First-principles data

DFT (r2SCAN) predicts that VNiPd (Imm2) has an electrons per atom (filled shells, V 3d) of 3.9, a band centre from the Fermi level (filled shells, V 3d) of -2.09 eV, an electrons per atom (filled shells, Ni 3d) of 8.8, a band centre from the Fermi level (filled shells, Ni 3d) of -1.91 eV, an electrons per atom (filled shells, Pd 4d) of 9.2 and a band centre from the Fermi level (filled shells, Pd 4d) of -3.89 eV.

DFT (r2SCAN) gives orthorhombic Y-Pt-In compound Y₂Pt₂In (Cmmm) an electrons per atom (filled shells, Y 4d) of 2.0, a band centre from the Fermi level (filled shells, Y 4d) of -2.86 eV, an electrons per atom (filled shells, Pt 5d) of 9.0, a band centre from the Fermi level (filled shells, Pt 5d) of -3.53 eV, an electrons per atom (filled shells, In 5s) of 1.2 and a band centre from the Fermi level (filled shells, In 5s) of -5.81 eV.

r2SCAN+rVV10 predicts that AgSn2Bi (R-3m) has an electrons per atom (filled shells, Bi 6s) of 1.9, a band centre from the Fermi level (filled shells, Bi 6s) of -10.89 eV, an electrons per atom (filled shells, Bi 6p) of 3.0 and a band centre from the Fermi level (filled shells, Bi 6p) of -3.06 eV.

r2SCAN+rVV10 gives triclinic C₂H₈Br₃CuNO (P1̄) an electrons per atom (filled shells, C 2p) of 2.8, a band centre from the valence band top (filled shells, C 2p) of -5.71 eV, an electrons per atom (filled shells, O 2p) of 4.8, a band centre from the valence band top (filled shells, O 2p) of -4.33 eV, an electrons per atom (filled shells, Br 4p) of 5.5 and a band centre from the valence band top (filled shells, Br 4p) of -1.89 eV.